Compound & Space group & Functional & Result \\
\hline
beta-quartz GeO2 & P6222 & SevenNet-0 (machine-learned potential) & volume of the unit cell (Z = 3) 150.9 Å³ \\
Cu$_2$Ge$_3$O$_8$ & C2/m & HSE06 & volume of the unit cell 267.8 Å³; number of atoms in the cell 26; volume per atom 10.30 Å³ \\
Li$_2$PtGa & F$\bar{4}$3m & PBE & volume of the unit cell 224.2 Å³; number of atoms in the cell 16; volume per atom 14.01 Å³ \\
AgMg$_3$Zn$_2$ & Amm2 & r2SCAN & volume of the unit cell (Z = 2) 211.6 Å³ \\
Co$_2$AlGe$_2$ & P$\bar{4}$c2 & r²SCAN+rVV10 & volume of the unit cell (20 atoms) 266.4 Å³; volume per atom 13.32 Å³ \\
cubic perovskite TlNiF$_3$ & Pm$\bar{3}$m & RPBE & volume of the unit cell 74.18 Å³; number of formula units Z 1 \\
CdBiS$_2$Cl & Pnma & SevenNet-0 (machine-learned potential) & volume of the unit cell (Z = 4) 500.9 Å³ \\
Ta$_5$Ga$_3$ & I4/mcm & PBEsol & volume of the unit cell (32 atoms) 522.6 Å³; volume per atom 16.33 Å³ \\
Ra$_3$PbO & P6$_3$/mmc & r²SCAN+rVV10 & volume of the unit cell 361.0 Å³; number of atoms in the cell 10; volume per atom 36.10 Å³ \\
HfTaPtSe6 & P3m1 & r²SCAN+rVV10 & volume of the unit cell 208.4 Å³; number of atoms in the cell 9; volume per atom 23.16 Å³ \\
BeAlSiO4(OH) & P21/c & PBE & volume of the unit cell (36 atoms) 321.8 Å³ \\
Hf3InN & Pm-3m & PET-OMAD-S (machine-learned potential) & volume of the unit cell (5 atoms) 86.02 Å³; volume per atom 17.20 Å³ \\
Mg$_2$ScTaO$_6$ & R3 & r²SCAN+rVV10 & volume of the unit cell (hexagonal axes) 328.2 Å³; number of atoms in the cell 30; volume per atom 10.94 Å³ \\
PdAu$_2$ & C2/m & EAM (force field) & volume of the unit cell 194.5 Å³; number of atoms in the cell 12 \\
FrAgF5 & C2/m & PET-MAD-S 1.6 (machine-learned potential) & volume of the unit cell (14 atoms) 257.1 Å³ \\
NiCu$_3$ & Pmmn & EAM (force field) & volume of the unit cell 94.82 Å³; number of atoms in the cell 8; volume per atom 11.85 Å³ \\
TlYNbO$_2$ & Cm & r2SCAN & volume of the unit cell 2802 Å³; number of atoms in the cell 160 \\
Mn5O8 & C2/m & r²SCANh & volume of the unit cell 268.3 Å³; number of atoms in the cell 26 \\
cubic indium phosphide & F$\bar{4}$3m & PBEsol & volume of the unit cell (Z = 4) 203.1 Å³ \\
Sr$_3$Pd$_2$ & P4/mbm & r2SCAN & volume of the unit cell (Z = 2) 301.0 Å³ \\
WMoFe2 & R3m & r2SCAN & volume of the unit cell (hexagonal axes) 805.2 Å³; number of atoms in the cell 60 \\
Hg3Sn & Pm-3m & r²SCAN+rVV10 & volume of the unit cell 96.92 Å³; number of formula units Z 1 \\
Pb4CdSe2Te3 & R3m & MACE-MPA-0 (machine-learned potential) & volume of the unit cell (hexagonal axes, 30 atoms) 955.1 Å³ \\
Ca$_2$InSbN$_4$ & Pmn2$_1$ & r2SCAN & volume of the unit cell (Z = 2) 265.3 Å³; volume per atom 16.58 Å³ \\